DFT results

At the r2SCAN+U level, orthorhombic CrO(OH) [Pmn2<sub>1</sub>] shows a shear modulus of 115 GPa and a Young's modulus of 286 GPa. According to r²SCAN, orthorhombic MgTiN<sub>2</sub> [Pnma] has a shear modulus of 86.0 GPa, a Young's modulus of 221 GPa, a Poisson ratio of 0.29, a density of 3.64 g/cm³, a hydrostatic bulk modulus of 174 GPa and a universal anisotropy index of 2.0. According to r²SCAN, cubic FePd<sub>6</sub>Bi [Fm-3m] has a shear modulus of 57.0 GPa, a Young's modulus of 153 GPa, a Poisson ratio of 0.34, a density of 11.9 g/cm³, a hydrostatic bulk modulus of 163 GPa and a universal anisotropy index of 0.55. At the r²SCAN level, trigonal Cs<sub>2</sub>HfF<sub>6</sub> [P-3m1] shows a shear modulus of 12.3 GPa, a Young's modulus of 31.7 GPa, a Poisson ratio of 0.29, a density of 5.28 g/cm³, a hydrostatic bulk modulus of 24.6 GPa and a universal anisotropy index of 0.33. At the r²SCAN level, cubic MgNiAgIn [F-43m] shows a shear modulus of 33.7 GPa, a Young's modulus of 90.8 GPa, a Poisson ratio of 0.35, a density of 7.69 g/cm³, a hydrostatic bulk modulus of 99.4 GPa and a universal anisotropy index of 3.3. According to r²SCAN, tetragonal Zr<sub>4</sub>PdGe [P4/mcc] has a shear modulus of 50.0 GPa, a Young's modulus of 133 GPa, a Poisson ratio of 0.33, a density of 7.46 g/cm³, a hydrostatic bulk modulus of 127 GPa and a universal anisotropy index of 0.32. According to r²SCAN, tetragonal Bi<sub>2</sub>SF<sub>4</sub> [P4<sub>2</sub>/mnm] has a shear modulus of 45.5 GPa, a Young's modulus of 120 GPa, a Poisson ratio of 0.31, a density of 8.40 g/cm³, a hydrostatic bulk modulus of 106 GPa and a universal anisotropy index of 0.20. According to r²SCAN, Li3B5O8(OH)2 [P41212] has a shear modulus of 39.4 GPa, a Young's modulus of 101 GPa, a Poisson ratio of 0.28, a density of 2.33 g/cm³, a hydrostatic bulk modulus of 75.7 GPa and a universal anisotropy index of 0.15. At the r²SCAN level, hexagonal RbGe<sub>3</sub>NbO<sub>9</sub> [P-6c2] shows a shear modulus of 37.9 GPa, a Young's modulus of 96.3 GPa, a Poisson ratio of 0.27, a density of 4.05 g/cm³, a hydrostatic bulk modulus of 67.5 GPa and a universal anisotropy index of 0.28. According to r²SCAN, tetragonal La<sub>2</sub>Ir<sub>3</sub>PtGa<sub>4</sub> [P-4m2] has a shear modulus of 39.3 GPa, a Young's modulus of 108 GPa, a Poisson ratio of 0.37, a density of 11.6 g/cm³, a hydrostatic bulk modulus of 142 GPa and a universal anisotropy index of 0.06. According to r2SCAN+rVV10, orthorhombic TlBaF<sub>5</sub> [Pnma] has a shear modulus of 26 GPa and a Young's modulus of 69 GPa. According to r²SCAN, Li2AuTl [F-43m] has a shear modulus of 13.7 GPa, a Young's modulus of 38.0 GPa, a Poisson ratio of 0.38, a density of 9.66 g/cm³, a hydrostatic bulk modulus of 54.4 GPa and a universal anisotropy index of 10. According to r2SCAN+rVV10, monoclinic Cs<sub>3</sub>Ag<sub>2</sub>F<sub>6</sub> [C2/c] has a shear modulus of 13 GPa and a Young's modulus of 36 GPa. According to r²SCAN, Sc4TiPt5 [P4/mmm] has a shear modulus of 39.1 GPa, a Young's modulus of 108 GPa, a Poisson ratio of 0.38, a density of 11.5 g/cm³, a hydrostatic bulk modulus of 154 GPa and a universal anisotropy index of 0.72. At the r²SCAN level, ScZr5Ru4 [P4/mmm] shows a shear modulus of 66.7 GPa, a Young's modulus of 171 GPa, a Poisson ratio of 0.28, a density of 8.06 g/cm³, a hydrostatic bulk modulus of 123 GPa and a universal anisotropy index of 0.59. At the r2SCAN+rVV10 level, Ba3InAs3 [Cmce] shows a shear modulus of 18 GPa and a Young's modulus of 46 GPa. At the r²SCAN level, ZrMn2Al5 [I4/mmm] shows a shear modulus of 92.6 GPa, a Young's modulus of 212 GPa, a Poisson ratio of 0.15, a density of 4.55 g/cm³, a hydrostatic bulk modulus of 100 GPa and a universal anisotropy index of 0.10. At the r²SCAN level, orthorhombic V<sub>12</sub>Si<sub>3</sub>As [Pmmm] shows a shear modulus of 83.9 GPa, a Young's modulus of 222 GPa, a Poisson ratio of 0.32, a density of 6.22 g/cm³ and a hydrostatic bulk modulus of 208 GPa. At the r²SCAN level, V5Fe4Zn [P4/mmm] shows a shear modulus of 93.3 GPa, a Young's modulus of 223 GPa, a Poisson ratio of 0.20, a density of 6.85 g/cm³, a hydrostatic bulk modulus of 122 GPa and a universal anisotropy index of 0.15. According to r²SCAN, tetragonal Ir<sub>5</sub>Si<sub>4</sub> [P4/m] has a shear modulus of 81 GPa and a Young's modulus of 220 GPa. According to r²SCAN, orthorhombic YOF [Pnma] has a shear modulus of 74.8 GPa, a Young's modulus of 192 GPa, a Poisson ratio of 0.29, a density of 5.26 g/cm³, a hydrostatic bulk modulus of 151 GPa and a universal anisotropy index of 0.49. When YOF (phase not stated) is measured, the density is 5.18 g/cm³. According to r²SCAN, Ti3Ru4In [R-3m] has a shear modulus of 96.7 GPa, a Young's modulus of 253 GPa, a Poisson ratio of 0.31, a density of 9.24 g/cm³, a hydrostatic bulk modulus of 217 GPa and a universal anisotropy index of 0.08. At the r²SCAN level, ScIr2Ga7 [I4/mmm] shows a shear modulus of 44.5 GPa, a Young's modulus of 118 GPa, a Poisson ratio of 0.32, a density of 8.94 g/cm³, a hydrostatic bulk modulus of 111 GPa and a universal anisotropy index of 0.39. According to r²SCAN, monoclinic InGa<sub>7</sub>N<sub>8</sub> [Cm] has a shear modulus of 102 GPa, a Young's modulus of 260 GPa, a Poisson ratio of 0.27, a density of 6.26 g/cm³, a hydrostatic bulk modulus of 187 GPa and a universal anisotropy index of 0.12.